Computed values

PBEsol predicts that orthorhombic NiGe (#62) has a thermal pressure coefficient at 300 K (PBEsol) of 5.31 MPa/K.
PBEsol gives Ba3Be2Si2O9 (#5) a thermal pressure coefficient at 300 K (PBEsol) of 2.71 MPa/K.